DFT-r2SCAN predicts that orthorhombic RhSi$_3$Y in Cmmm has an energy above the hull (EAH) of 43 meV atom⁻¹, an E$_{coh}$ per atom of 5.49 eV/atom, a DOS(E$_F$) of 0.43 per eV per atom, a bare linear specific-heat coefficient γ$_b$ of 5.10 mJ/(mol K²) and a D$_{calc}$ of 5.19 g/cm^3. PET-OMAD-S (machine-learned potential) gives cubic MoV$_3$ in Fm$\bar{3}$m a mean linear thermal expansivity at 300 K of 8.163 ppm/°C, an overall Grueneisen parameter (T = 300 K) of 1.603, a constant-pressure heat capacity at 300 K of 93.48 J/(mol K) and an absolute entropy at 298.15 K of 115.32 J/(mol K).